r2SCAN predicts that In₄AlN₅ in #4 has a volume of the conventional unit cell of 287.4 Å³ and a number of formula units Z of 2.
MACE-MPA-0+D3(BJ) (machine-learned potential) gives BaPbHf₂O₆ in #44 a unit cell volume of 289.3 Å³, a number of atoms in the cell of 20 and a volume per atom of 14.47 Å³.
r2SCAN gives VWMo6 in P4/mmm a cell volume V of 122.9 Å³ and a number of atoms in the cell of 8.
r2SCAN predicts that FeIn₁₂V₃O₂₈ in #44 has a cell volume V of 1045 Å³, a number of atoms in the cell of 88 and a volume per atom of 11.87 Å³.